DFT results

We ran DFT-r2SCAN on Chevrel Mo6LiSe8 and found that its mean interband ε2 from 800 to 2500 nm is 8.0. When Ru5PdGa6 in Immm is calculated with DFT-r2SCAN, the mean interband ε2 from 800 to 2500 nm is 21. When barium neodymium manganese oxide (BaNd2Mn2O7) in I4/mmm, tetragonal is calculated with r2SCAN+U, the mean interband ε2 from 800 to 2500 nm is 4.8. When In9SnTe6 in I4/m is calculated with r2SCAN+rVV10, the mean interband ε2 from 800 to 2500 nm is 21. We ran DFT-r2SCAN on the Nb-Mo-Rh compound Nb2MoRh9 in P4/mmm, tetragonal and found that its mean interband ε2 from 800 to 2500 nm is 49. When Y5Ge2B8 in P4/mbm, tetragonal is calculated with DFT-r2SCAN, the mean interband ε2 from 800 to 2500 nm is 23. When the Ba-Ir-Cu-Ga compound BaIrCuGa2 in P4/mmm, tetragonal is calculated with DFT-r2SCAN, the mean interband ε2 from 800 to 2500 nm is 2.8. When Y8Si3Te3Se in R-3m, rhombohedral is calculated with r2SCAN+rVV10, the mean interband ε2 from 800 to 2500 nm is 14. We ran DFT-r2SCAN on the V-Mn-Ru compound V5Mn4Ru in P4/mmm, tetragonal and found that its mean interband ε2 from 800 to 2500 nm is 36. We ran DFT-r2SCAN on NiGeP3 in Cc, monoclinic and found that its mean interband ε2 from 800 to 2500 nm is 23. We ran DFT-r2SCAN on hafnium aluminum boride (Hf3AlB4) in Pmmm, orthorhombic and found that its mean interband ε2 from 800 to 2500 nm is 29. We ran DFT-r2SCAN on ZrTiW in Imma and found that its mean interband ε2 from 800 to 2500 nm is 47. When cobalt nickel phosphide (CoNiP6) in C2/m, monoclinic is calculated with DFT-r2SCAN, the mean interband ε2 from 800 to 2500 nm is 9.8. We ran DFT-r2SCAN on the Mg-Zn-In compound Mg4Zn2In in R-3m, rhombohedral and found that its mean interband ε2 from 800 to 2500 nm is 56. When Sc3Al4 in Immm is calculated with DFT-r2SCAN, the mean interband ε2 from 800 to 2500 nm is 31. When LaIrSi2 in R-3m is calculated with DFT-r2SCAN, the mean interband ε2 from 800 to 2500 nm is 32. When Hf4Zn in I4/mmm is calculated with DFT-r2SCAN, the mean interband ε2 from 800 to 2500 nm is 36. When GdIrCu in Imma is calculated with DFT-r2SCAN, the mean interband ε2 from 800 to 2500 nm is 41. When the Mn-Fe-Al compound MnFe3Al4 in P4/mmm, tetragonal is calculated with DFT-r2SCAN, the mean interband ε2 from 800 to 2500 nm is 40. When ordered LaGe0.5Si0.5 in Amm2, orthorhombic is calculated with DFT-r2SCAN, the mean interband ε2 from 800 to 2500 nm is 22. When lithium calcium aluminum silicide (LiCaAlSi2) in I-4m2, tetragonal is calculated with DFT-r2SCAN, the mean interband ε2 from 800 to 2500 nm is 10. We ran DFT-r2SCAN on the Zr-Ni-Ga compound Zr4NiGa3 in Pmm2, orthorhombic and found that its mean interband ε2 from 800 to 2500 nm is 40. We ran DFT-r2SCAN on calcium magnesium iridium phosphide (Ca2MgIr4P3) in P-4m2, tetragonal and found that its mean interband ε2 from 800 to 2500 nm is 31. When ScTiGe4 in Amm2 is calculated with DFT-r2SCAN, the mean interband ε2 from 800 to 2500 nm is 39. When lanthanum iridium zinc boride (LaIr2Zn2B) in P4/mmm, tetragonal is calculated with DFT-r2SCAN, the mean interband ε2 from 800 to 2500 nm is 29. When praseodymium cobalt germanide (PrCoGe3) in I4mm, tetragonal is calculated with DFT-r2SCAN, the mean interband ε2 from 800 to 2500 nm is 34. We ran DFT-r2SCAN on palladium platinum silicide (Pd3PtSi4) in Pm, monoclinic and found that its mean interband ε2 from 800 to 2500 nm is 17. We ran DFT-r2SCAN on Pd6AuBi2 in C2/m and found that its mean interband ε2 from 800 to 2500 nm is 42. When barium tin arsenide (BaSn3As3) in R-3, rhombohedral is calculated with r2SCAN+rVV10, the mean interband ε2 from 800 to 2500 nm is 8.2. We ran DFT-r2SCAN on the Ti-Ga-Al compound TiGaAl in I4_1/amd, tetragonal and found that its mean interband ε2 from 800 to 2500 nm is 36. We ran DFT-r2SCAN on UPd2Ge2 in I4/mmm and found that its mean interband ε2 from 800 to 2500 nm is 33. When molybdenum nickel silicide (MoNiSi) in P2_1/m, monoclinic is calculated with DFT-r2SCAN, the mean interband ε2 from 800 to 2500 nm is 38.